DFT results

According to r²SCAN, Ti4Mn3Rh (Pmmm) has a magnetization M of 0.2 Bohr magnetons per atom.
At the HSE06 level, F5KORb2Ti (I4mm) shows a computed electronic band gap of 6.2 eV.
According to r²SCAN, the (10-14) facet of O6RhRuSr2 (R-3) (terminated by 2 O, with Sr2RhRuO2 beneath) has a surface formation energy of 1.4 J/m².
According to r2SCAN+D3(BJ), an isolated sheet of As (P-3m1) (thickness of 2 layers) has a surface electron affinity of 4.1 eV.